Computed values

Compound, Symmetry, System, Theory, Remark, Result, lab value
As2SeS2, P21/c, N on Se's site, hybrid DFT (HSE06), -, (1+/0) CTL above the VBM 0.34 eV; (1+/0) CTL below the CBM 1.45 eV; (0/1-) CTL above the VBM 0.60 eV; (0/1-) CTL below the CBM 1.19 eV, -
gamma-eucryptite (LiAlSiO4), "Pc, No. 7", -, hybrid DFT (HSE06), -, high-frequency relative permittivity 2.41; refractive index 1.55; birefringence δ 0.009; R (below Eg) 0.047; electronic polarisability 6.15 Å³ per formula unit, "LiAlSiO4 (eucryptite): size of the birefringence = 0.014 (at 589 nm); LiAlSiO4 (α-eucryptite): refractive index = 1.572 (single crystal, at 589 nm, single value)"
LaMn2CmO6, Pmc21, -, r²SCAN+U shifted to the HSE06 gap, -, refractive index along the a axis at 589 nm 2.47; refractive index along the b axis at 589 nm 2.72; index of refraction for c-polarized light (589 nm) 2.62, -
Ag2GaAlO4, P-3m1, "Co on Ga's site, in equilibrium with the phases into which the crystal would decompose", r²SCAN with HSE06 band edges, further charges may be stable, defect formation energy of the 0 charge state for EF at the valence band edge -0.07 eV; defect formation energy of the -1 charge state for EF at the valence band edge 2.67 eV, -
Fe5Ni6Ge, Immm, -, hybrid DFT (HSE06), -, N(E) within ~0.4 eV of EF 0.278 states/eV per atom; spin polarization around the Fermi energy -18.87 %, -
TiPd5Ge, P4/mmm, -, DFT (r2SCAN), -, Drude plasma frequency 2.7 eV; root mean square electron velocity on the Fermi surface 0.37 ×10⁶ m/s; logarithmic moment ωln of the Eliashberg function 17 meV; ħω̄_2 19 meV; EPC constant λ × second moment of the phonon energy ⟨ω²⟩ 49 meV²; λ-weighted median phonon energy 18 meV, -
KNa2GdI6, "C2, No. 5", -, r²SCAN+rVV10, -, site-projected magnetic moment of Gd 7.01 μB, -
Ca4NpN4, C2/m, -, DFT (r2SCAN), -, calculated minimum direct energy gap 0.53 eV; calculated band gap with SOC 0.50 eV, -
Y2Mn2Te5, "P63/mmc, No. 194", -, r²SCAN+rVV10, -, density ρ 5.23 g/cm3; energy relative to the most stable decomposition products 53 meV/atom; E_coh per atom 4.26 eV/atom, -
KTl2YF6, "P21/c, No. 14", -, DFT (r2SCAN), -, shortest Y–F distance 2.18 Å; shortest K–F distance 2.61 Å; shortest Tl–F distance 2.72 Å, -
Ca2Rh4InGa3, "P-4m2, No. 115", -, DFT (r2SCAN), -, elastic constant C11 149 GPa; elastic constant C12 77.9 GPa; elastic constant C13 96.3 GPa; elastic constant C33 150 GPa; elastic constant C44 21.4 GPa; elastic constant C66 38.4 GPa, -
Ag(HF2)2, "Fddd, No. 70", -, r²SCAN+rVV10, -, principal EFG component Vzz at the Ag site -16.5 ×10²¹ V/m²; Ag-site field-gradient asymmetry parameter 0.27; principal EFG component Vzz at the H site 1.10 ×10²¹ V/m²; H-site field-gradient asymmetry parameter 0.12; abs(CQ) for H 0.076 MHz; frequency of the uppermost H NQR line 0.059 MHz, -
amorphous O66.67Hf33.33, -, "Sc incorporated on the Hf site, mean over sites, Fermi level at the valence band's top, against hcp Sc and hcp Hf", DFT (r2SCAN), the same calculation in HSE06 failed its lab check; a learned potential made the glass, formation energy in charge state 0 2.22 eV; formation energy in charge state -1 2.62 eV, -
Ti4MnFe3, "P4/mmm, No. 123", -, DFT (r2SCAN), -, Ti 3d partial density of states at the Fermi level per eV per Ti atom 0.17; Mn 3d partial density of states at the Fermi level per eV per Mn atom 0.84; Fe 3d partial density of states at the Fermi level per eV per Fe atom 0.21, -
NbSeI, "R3m, No. 160", -, hybrid DFT (HSE06), -, high-frequency relative permittivity 7.86; refractive index 2.80; birefringence δ 0.086; R (below Eg) 0.225; electronic polarisability 13.2 Å³ per formula unit, -
K3PtO2, "Pnnm, No. 58", -, DFT (r2SCAN), -, energy above the hull (EAH) 16 meV/atom; E_coh per atom 3.42 eV/atom; density ρ 4.30 g/cm3; formation energy with SOC -1.092 eV/atom, -
Na2PuSbTe4, "P2/m, No. 10", -, r²SCAN+rVV10, -, conduction-band effective mass 11.00 m₀, -
platinum dioxide/CdPSe3 van der Waals heterostructure, -, -, r²SCAN+rVV10 with HSE06 band edges, this method failed a lab check: barrier for holes, barrier height for holes going from CdPSe3 to PtO2 1.88 eV, -
TaPt2Zn2, Cmmm, -, DFT (r2SCAN), -, formation energy -0.5 eV/atom, -
Ba2MgIn2, "C2/m, No. 12", -, DFT (r2SCAN), -, CIE L* 76; a* (CIELAB colour) -1; b* 1; chroma in the CIE L*a*b* colour space 2, -
ZrNb3O6, "R-3, No. 148", -, DFT (r2SCAN), -, rms vibrational amplitude of zirconium along a single axis at T = 298 K 0.058 Å; rms vibrational amplitude of niobium along a single axis at T = 298 K 0.055 Å; rms vibrational amplitude of oxygen along a single axis at T = 298 K 0.075 Å, -
"I41/amd Sn(110) on Fm-3m BaF2(111), fit 3", -, -, r²SCAN+rVV10 with HSE06 band edges, this method failed a lab check: a barrier's change between two metals on one substrate, Schottky barrier Φn 3.77 eV; Schottky barrier Φp 5.06 eV, -
Sr3Fe2O5Br2, I4/mmm, -, r²SCAN+U+rVV10, -, magnetic moment per atom 0.0 μB per atom, -
CsKCeF6, "P-31c, No. 163", -, DFT (r2SCAN), -, Bader partial charge averaged over Cs sites 0.95 e; Bader partial charge averaged over K sites 0.91 e; Bader partial charge averaged over Ce sites 2.61 e; Bader partial charge averaged over F sites -0.74 e, -